Calculated properties

We ran DFT-r2SCAN on RuSc3C4 (20-1) (C2/m, No. 12) (outermost layer half a layer of Sc, subsurface 2 C, Sc and Ru) and found that its outward relaxation of surface Sc atoms relative to the slab center is -0.14 angstrom. We ran r2SCAN+U on NpO2H2Cl (P2_1/m, No. 11) and found that its energy above the convex hull is 0.0 meV per atom and its crystallographic density Dx is 6.56 g/cm^3. We ran DFT-r2SCAN on 6H-Ru2InBa3O9 (10-10) (outermost layer half a layer of Ba2In2, subsurface O, from the bulk band edges) and found that its E_vac − E_VBM is 4.1 eV. When Ti3Zn4Ge3O16 (01-12) (R32, No. 155) is calculated with DFT-r2SCAN, the E_surf is 1.9 J m-2. We ran DFT-HSE06 on C16H6F4N4 (P21/c) and found that its computed E_gap is 3.5 eV. We ran QSGW on ZnAs2 (P21/c) (on the r2SCAN structure) and found that its computed E_gap is 1.2 eV. As measured, it has a band gap of 0.92 eV. We ran GW (G0W0@PBEsol) on Si-site Pb in chalcopyrite-type ZnSiP2 (25% Pb-doped) and found that its computed largest gap near EF is 1.187 eV and its computed energy separation between the highest filled and lowest empty states is 1.187 eV. As measured, undoped ZnSiP2 (chalcopyrite, I-42d) has a band gap of 2.15 eV (single crystal, 77 K, pseudodirect, lowest of three valence bands, polarized optical absorption). We ran DFT-PBEsol on Ga2Au2Te3Se (C2, No. 5) (-3.6% isotropic strain within the (001) plane) (remark: without LO-TO splitting) and found that its highest phonon wavenumber at q = 0 (without LO–TO splitting) is 230 cm⁻¹. When a vacant Ag site in AgYTe2 (P-42_1m, No. 113) (in the growth limit that most favours this defect) is calculated with r2SCAN+rVV10 with HSE06 band edges, the defect formation energy ΔHD,q (q = 0, EF = EV) is 0.77 eV and the defect formation energy ΔHD,q (q = -1, EF = EV) is 0.79 eV. We ran r2SCAN+rVV10 with HSE06 band edges on a Sc2O2S(0001)/InP(100) junction and found that its valence-band edge of the film above that of the substrate is -1.41 eV and its conduction-band edge of the film above that of the substrate is 0.45 eV. We ran r2SCAN+rVV10 on In2BaSb2 (P6_3/mmc, No. 194) and found that its formation energy per atom is -0.7 eV per atom. When Al2GaP3 (Cc, No. 9) (-2% [100] uniaxial strain) is calculated with DFT-r2SCAN, the mean atomic volume is 20 Å3/atom.